First-principles data

Crystal	Symmetry	Case	Method	Remark	Result
β-Al0.75In0.25GaO3/β-In0.25Ga1.75O3 on β-Ga2O3(−201)	-	-	a dielectric-dependent hybrid + spin-orbit coupling	this method failed a lab check: barrier for holes	Ev(β-Al0.75In0.25GaO3) - Ev(β-In0.25Ga1.75O3) -0.096 eV
Sc3MgPt2	P-3m1	-	r2SCAN	-	B0 105 GPa
CaYPd intermetallic	I4mm	-	r2SCAN	-	reflectivity for light of wavelength 450 nm 42 %; reflectivity for light of wavelength 550 nm 58 %; reflectivity for light of wavelength 633 nm 65 %; reflectivity for light of wavelength 650 nm 66 %
hexagonal RbMgF3	-	native F interstitial	r²SCAN with HSE06 band edges	-	number of unpaired electrons in the +1 charge state 0.00; number of unpaired electrons in the 0 charge state 1; number of unpaired electrons in the -1 charge state 0.00
Co2NiCu2	R-3m	-	PBEsol	-	electronic density of states near the Fermi level (within about 0.2 eV) 0.877 states/eV per atom; spin polarization around the Fermi energy -63.07 %; maximum site-projected spin moment 1.597 μB
In4Sn3O12(001) on sodium yttrium sulfide (0001)	-	-	r²SCAN+rVV10	-	work of separation 0.886 J/m2; shortest nearest-neighbour distance across the interface 2.16 Å; potential step due to the interface dipole 2.69 eV
Cs2SeCl4Br2	I4/mmm	-	r2SCAN	without LO-TO splitting	maximum zone-center phonon frequency (no LO-TO splitting) 260 cm-1
Cs3KOBr2	Immm	-	r²SCAN+rVV10	-	hole effective mass along the b axis 0.35 m_e; hole effective mass along [100] 20 m_e
a-Te-Ge-S-Se (29 at.% Ge, 24 at.% S and 16 at.% Se, balance Te)	-	-	r²SCAN+rVV10	a learned potential made the glass	mass density 4.324 g/cm³; modulus of elasticity 18.925 GPa; average coordination number 2.587; mean bond distance 2.441 Å; formation energy per atom -0.124 eV/atom
Cu2AgZn3 intermetallic	P4/mmm	-	r2SCAN	-	absorptive part of the interband relative permittivity at 0.5 eV 38; absorptive part of the interband relative permittivity at 0.75 eV 21; absorptive part of the interband relative permittivity at 1 eV 7.5; absorptive part of the interband relative permittivity at 1.25 eV 3.4; absorptive part of the interband relative permittivity at 1.5 eV 1.7; absorptive part of the interband relative permittivity at 2 eV 0.79
Pt2NiZn intermetallic	Pmmm	ferromagnetic (100) sheets with alternating magnetization	r2SCAN	-	electronic density of states near the Fermi level (within about 0.4 eV) 0.751 states/eV per atom; maximum site-projected spin moment 0.931 μB; total energy minus that of the run with ferromagnetic starting moments 67.86 meV per Ni atom
Cs3SI	Pnma	-	r²SCAN+rVV10	-	E above hull 35 meV atom⁻¹; cohesion energy 2.83 eV/atom; ρ 3.88 g/cm³; spin-orbit-corrected formation energy per atom -1.449 eV/atom
strontium manganese chloride SrMnCl5	C2/c	-	HSE06	-	calculated smallest direct gap 2.38 eV
Sr2Ni5Zn12	R-3m	-	r2SCAN	-	3d orbital population per Ni atom (occupied states) 9.1; mean energy of the filled nickel 3d states measured from the Fermi level -1.68 eV; 3d orbital population per Zn atom (occupied states) 10; mean energy of the filled zinc 3d states measured from the Fermi level -7.51 eV
scandium tin nitride Sc7Sn3N2	I4/mmm	-	r2SCAN	-	wavelength of the dip in R(λ) 430 nm; reflectance R(λ_dip) 37 %
CrCo2Ni intermetallic	R-3m	-	r²SCAN + spin-orbit coupling	-	Co orbital magnetic moment (spin quantization axis along c) 0.063 μB; Ni orbital magnetic moment (spin quantization axis along c) 0.016 μB; cobalt orbital moment m_orb for S ∥ a 0.064 μB; nickel orbital moment m_orb for S ∥ a 0.013 μB